Simulation summary

r²SCAN predicts that intermetallic YMgNi (P6̄2m) has an E_f of -0.3 eV/atom. r²SCAN gives calcium niobium fluoride (CaNbF₆) (C2/m) an occupation n_4d per Nb atom of 2.5, a normalized first moment of the occupied Nb 4d projected density of states about the VBM of -5.79 eV, an occupation n_2p per F atom of 5.6 and a normalized first moment of the occupied F 2p projected density of states about the VBM of -6.64 eV. r²SCAN gives intermetallic Ag₅Zn₄Ga₂ (C2/m) an E_f of 0.0 eV/atom. r²SCAN+rVV10 gives non-crystalline Si₀.₁₁C₀.₅₆O₀.₀₅H₀.₂₈ (1.690 g/cm3) (remark: a learned potential made the glass; this method failed its lab check; its conductivities tend to be low) a κ at 300 K in the Allen-Feldman model of 0.619 W m-1 K-1 and a 300 K thermal diffusivity of 0.406 mm²/s. r²SCAN predicts that strontium silicide (SrSi) (Cmcm) has an unscreened Drude ħω_p of 2.26 eV, a minimum Drude plasma frequency over polarization directions of 1.54 eV, a lowest-energy plasmon of 12.31 eV, a fraction of incident sunlight absorbed by an opaque specimen of 64 %, a luminous transmittance of a 10 nm thick film of 39 % and a bandwidth of hyperbolic dispersion of 0.00 eV. HSE gives a titanium-for-hafnium substitution (Ti_Hf) in ordered Hf₀.₅Zr₀.₅O₂ (Pc) (ordered alloy structure) (remark: shallow levels aren't counted) a min. stable charge state of -2 e. r²SCAN+U+rVV10 gives rubidium potassium manganese chloride (RbKMnCl₆) (P312) an effective density of states in the valence band at 300 K of 2.7e+21 cm^-3, a splitting between the top valence band and the next same-spin band of 0.00 eV and an energy separation between the spin-up and spin-down valence-band maxima of 0.01 eV. r²SCAN+rVV10 gives AsTe2 (P-3m1) a Vzz(As) of -0.39 ×10²¹ V/m², an As-site field-gradient asymmetry parameter of 0.00, an unsigned quadrupole coupling constant (QCC) of As of 2.97 MHz, an As NQR frequency ν_NQR (highest line) of 1.48 MHz, a Vzz(Te) of 5.74 ×10²¹ V/m² and a Te-site field-gradient asymmetry parameter of 0.00.